Calculated properties

Crystal, Symmetry, Method, Lowest zone-center optical phonon frequency (negative if imaginary) [cm^-1]
tetragonal Cd2GeTe4, "I-42m, #121", MACE-MPA-0 (machine-learned potential), 38.89